Calculated properties

Task: estimate the PBEsol+DMFT result for Ti2Te3 [R-3] (-1.5% biaxial strain in the (10-10) plane).
Answer: Sommerfeld constant 12.745 mJ/(mol K²)

Task: estimate the PBEsol+DMFT result for WPdTe3Se [P3m1].
Answer: Sommerfeld constant 6.390 mJ/(mol K²)

Q: What does r2SCAN meta-GGA give for Mn2IrS4 [P4122]?
A: The CV,m at 50 K is 30.8 J/(mol K), the CV,m at 100 K is 81.9 J/(mol K), the CV,m at 200 K is 137.2 J/(mol K), the CV,m at 298 K is 155.4 J/(mol K), the CV,m at 600 K is 169.4 J/(mol K) and the CV,m at 1000 K is 172.9 J/(mol K).

Q: What does r2SCAN meta-GGA give for La₂InGe [P2₁/m]?
A: The hull distance is 42 meV atom⁻¹, the atomization energy per atom is 4.34 eV/atom, the total density of states (TDOS) at EF is 0.42 per eV per atom, the unenhanced Sommerfeld coefficient γ is 3.96 mJ/(mol K²) and the calculated density is 6.43 g/cm^3.

Task: estimate the GGA-PBEsol result for magnesite (MgCO₃).
Answer: softest optical mode frequency at q = 0 (negative if unstable) 213.3 1/cm, direction-averaged CLTE at 300 K 10.90 ×10⁻⁶ K⁻¹, Grüneisen parameter at 300 K 1.323, constant-pressure heat capacity at 300 K 76.50 J/(mol K) and standard entropy at 298.15 K 65.50 J/(mol K)
In experiments on MgCO3 (R-3c), the linear thermal expansion coefficient is 11 10⁻⁶/K (calcite, single value for anisotropic crystal), the Grüneisen parameter is 1.35 (single crystal, 298 K, thermodynamic, with Hill average bulk modulus), the heat capacity is 75.52 J/(mol K) (298 K) and the standard entropy is 65.7 J/(mol K) (magnesite, 298.15 K).

Task: estimate the r2SCAN meta-GGA result for MnRh₂Pt [P4/mmm].
Answer: hull distance 34 meV atom⁻¹, atomization energy per atom 5.29 eV/atom, total density of states (TDOS) at EF 0.69 per eV per atom, unenhanced Sommerfeld coefficient γ 6.56 mJ/(mol K²), calculated density 13.39 g/cm^3 and ΔHf (incl. SOC) -0.344 eV/atom

Task: estimate the r2SCAN meta-GGA result for Nb₆CoAl [Pm3̄].
Answer: hull distance 58 meV atom⁻¹, atomization energy per atom 5.99 eV/atom, total density of states (TDOS) at EF 1.00 per eV per atom, unenhanced Sommerfeld coefficient γ 18.80 mJ/(mol K²) and calculated density 7.94 g/cm^3

Task: estimate the PBEsol+DMFT result for ZrNiAs [Cmcm] (+1.6% biaxial strain in the (001) plane, other dimensions held).
Answer: Sommerfeld constant 6.594 mJ/(mol K²)

Task: estimate the PBEsol+DMFT result for VSnTaS₆ [P3m1].
Answer: Sommerfeld constant 26.001 mJ/(mol K²)

Q: What does r2SCAN meta-GGA give for ScRu₆P₄ [P6̄m2]?
A: The entropy of lattice vibrations at 50 K is 16 J/(mol K), the entropy of lattice vibrations at 100 K is 70 J/(mol K), the entropy of lattice vibrations at 200 K is 188 J/(mol K), the entropy of lattice vibrations at 298 K is 279 J/(mol K), the entropy of lattice vibrations at 600 K is 459 J/(mol K) and the entropy of lattice vibrations at 1000 K is 596 J/(mol K).

Task: estimate the r²SCAN+rVV10 result for non-crystalline Ge₃₈S₈Se₅₄ (remark: a learned potential made the glass).
Answer: lattice vibrational entropy at 300 K 4.63 k_B per atom and ZPVE 29.6 meV atom⁻¹

Task: estimate the r2SCAN meta-GGA result for Ca₃Pd₃Au [Cmcm].
Answer: hull distance 44 meV atom⁻¹, atomization energy per atom 3.85 eV/atom, total density of states (TDOS) at EF 0.36 per eV per atom, unenhanced Sommerfeld coefficient γ 5.95 mJ/(mol K²), calculated density 6.78 g/cm^3 and ΔHf (incl. SOC) -0.709 eV/atom

Q: What does r2SCAN meta-GGA give for 312 MAX phase Hf₃SnC₂?
A: The hull distance is 0.0 meV atom⁻¹, the atomization energy per atom is 7.21 eV/atom, the total density of states (TDOS) at EF is 0.26 per eV per atom, the unenhanced Sommerfeld coefficient γ is 3.60 mJ/(mol K²), the calculated density is 11.94 g/cm^3 and the ΔHf (incl. SOC) is -0.949 eV/atom.
In experiments on Hf3SnC2 (P63/mmc), the density is 12.3 g/cm³ (theoretical density from lattice parameters).

Q: What does PET-OMAD-S (machine-learned potential) give for pyrite-type SnO₂?
A: The softest optical mode frequency at q = 0 (negative if unstable) is 96.50 1/cm, the direction-averaged CLTE at 300 K is 8.989 ×10⁻⁶ K⁻¹, the Grüneisen parameter at 300 K is 1.947, the constant-pressure heat capacity at 300 K is 57.75 J/(mol K) and the standard entropy at 298.15 K is 56.70 J/(mol K).
In experiments on SnO2 (P42/mnm), the linear thermal expansion coefficient is 4 10⁻⁶/K (298 to 623 K) and the Grüneisen parameter is 0.88. In experiments on SnO2 (cassiterite, P42/mnm), the heat capacity is 52.59 J/(mol K) (298 K). In experiments on SnO2 (tetragonal, P42/mnm), the standard entropy is 49 J/(mol K) (298.15 K).

Q: What does r2SCAN meta-GGA give for Ca₂Au₃Al₄Si [P4̄m2]?
A: The hull distance is 60 meV atom⁻¹, the atomization energy per atom is 3.94 eV/atom, the total density of states (TDOS) at EF is 0.40 per eV per atom, the unenhanced Sommerfeld coefficient γ is 9.5 mJ/(mol K²), the calculated density is 6.79 g/cm^3 and the ΔHf (incl. SOC) is -0.619 eV/atom.

Q: What does r2SCAN meta-GGA give for Ca₂MnPt₂ [Immm]?
A: The hull distance is 0.0 meV atom⁻¹, the atomization energy per atom is 4.61 eV/atom, the total density of states (TDOS) at EF is 0.47 per eV per atom, the unenhanced Sommerfeld coefficient γ is 5.50 mJ/(mol K²), the calculated density is 8.13 g/cm^3 and the ΔHf (incl. SOC) is -0.831 eV/atom.

Q: What does PBEsol+DMFT give for LuPd₂Ga₂ [I4/mmm]?
A: The Sommerfeld constant is 7.075 mJ/(mol K²).

Q: What does r²SCAN+U give for Fe₃Ge₂O₈ [P2₁/c]?
A: The CV,m at 50 K is 26 J/(mol K), the CV,m at 100 K is 91 J/(mol K), the CV,m at 200 K is 188 J/(mol K), the CV,m at 298 K is 240 J/(mol K), the CV,m at 600 K is 298 J/(mol K) and the CV,m at 1000 K is 313 J/(mol K).

Task: estimate the r²SCAN+rVV10 result for AuSnTe [Pca21].
Answer: hull distance 19 meV atom⁻¹, atomization energy per atom 3.44 eV/atom, total density of states (TDOS) at EF 0.46 per eV per atom, unenhanced Sommerfeld coefficient γ 3.27 mJ/(mol K²), calculated density 9.51 g/cm^3 and ΔHf (incl. SOC) -0.180 eV/atom

Task: estimate the r²SCAN+U result for MgVF6 [P-1].
Answer: CV,m at 50 K 25.6 J/(mol K), CV,m at 100 K 72.0 J/(mol K), CV,m at 200 K 132.0 J/(mol K), CV,m at 298 K 160.8 J/(mol K), CV,m at 600 K 188.0 J/(mol K) and CV,m at 1000 K 195.2 J/(mol K)

Q: What does r2SCAN meta-GGA give for Ti3NiIr2Zn2Al [Amm2]?
A: The hull distance is 30 meV atom⁻¹, the atomization energy per atom is 5.06 eV/atom, the total density of states (TDOS) at EF is 0.65 per eV per atom, the unenhanced Sommerfeld coefficient γ is 13.86 mJ/(mol K²), the calculated density is 9.50 g/cm^3 and the ΔHf (incl. SOC) is -0.671 eV/atom.

Q: What does r²SCAN+rVV10 give for La₆SnP₂Te₃ [C2/m]?
A: The hull distance is 21 meV atom⁻¹, the atomization energy per atom is 5.36 eV/atom, the total density of states (TDOS) at EF is 0.41 per eV per atom, the unenhanced Sommerfeld coefficient γ is 11.8 mJ/(mol K²), the calculated density is 6.04 g/cm^3 and the ΔHf (incl. SOC) is -1.734 eV/atom.

Q: What does PBEsol+DMFT give for Co₃Ga₂Ge [Cmmm] (+1.2% shear strain between [100] and [001])?
A: The Sommerfeld constant is 33.138 mJ/(mol K²).

Q: What does r2SCAN meta-GGA give for Ca2CrMoO8 [I-4m2]?
A: The direction-averaged CLTE at 300 K is 7.348 ×10⁻⁶ K⁻¹, the linear thermal expansivity normal to the c-axis at 300 K is 2.879 ×10⁻⁶ K⁻¹, the linear expansion coefficient α∥c at 300 K is 16.29 ×10⁻⁶ K⁻¹, the Grüneisen parameter at 300 K is 0.819, the constant-pressure heat capacity at 300 K is 224.2 J/(mol K) and the standard entropy at 298.15 K is 252.0 J/(mol K).